CsMnCl4 (space group P4/mmm)
functional: r2SCAN+U
density: 3.01 g/cm³
energy relative to competing phases: 83 meV/atom
density of states at the Fermi level: 0.11 per eV per atom